Simulation summary

With PET-OMat-S (machine-learned potential), we obtain for ordered Hf₁.₅Zr₀.₅TiNi in I4mm a volume of the unit cell of 285.7 Å³, a number of atoms in the cell of 16 and a volume per atom of 17.86 Å³.
Calculations on β-Ge₃N₄ in P6₃/m with r²SCAN yield a unit cell volume (14 atoms) of 172.6 Å³.
Calculations on NaCaLaBr6 in P3 with WC yield a volume of the conventional unit cell of 245.2 Å³ and a number of atoms in the cell of 9.
With r²SCAN, we obtain for Al1 H2 Na2 Zn1 in R3m a volume of the unit cell (hexagonal axes) of 311.2 Å³, a number of atoms in the cell of 18 and a volume per atom of 17.29 Å³.
Calculations on Ca11 Co8 Cu1 Ge12 O48 in C2 with r2SCAN+U yield a conventional cell volume of 1787 Å³ and a number of atoms in the cell of 160.
With BEEF-vdW, we obtain for Ba2CoZnO2S2 in P3m1 a unit-cell volume of 174.9 Å³, a number of formula units Z of 1 and a volume per atom of 21.87 Å³.
With HSE, we obtain for half-Heusler TiNiSb a unit cell volume (12 atoms) of 208.4 Å³.
Calculations on cubic Laves phase LaAl2 in Fd-3m with PET-MAD-S 1.6 (machine-learned potential) yield a cell volume of 542.7 Å³ and a number of atoms in the cell of 24.
Calculations on Cu1 Lu2 O4 in I4/mmm with r2SCAN+U yield a unit cell volume of 164.4 Å³ and a number of formula units Z of 2.
Calculations on CeAsO3 in P21/c with r2SCAN+rVV10 yield a cell volume V (40 atoms) of 564.0 Å³ and a volume per atom of 14.10 Å³.
With PET-OMat-S (machine-learned potential), we obtain for ordered In₀.₅Ga₀.₅Sb₀.₇₅As₀.₂₅ in R3m a unit cell volume (hexagonal axes, 24 atoms) of 756.6 Å³ and a volume per atom of 31.52 Å³.
Calculations on Mn5 Nb2 Ti3 in R3̄m with r²SCAN yield a cell volume V (hexagonal axes, 30 atoms) of 410.1 Å³.